Simulation summary

| Crystal | Space group | Theory | Result |
|---|---|---|---|
| Y₂Co₃Si₅ | C2/c, #15 | r2SCAN | logarithmic volume derivative of the magnetic moment 4.16; bulk modulus (K) 147 GPa |
| BaCoSn | P4/nmm, #129 | r2SCAN+rVV10 | dNN(Co–Sn) 2.67 Å; dNN(Ba–Co) 3.38 Å |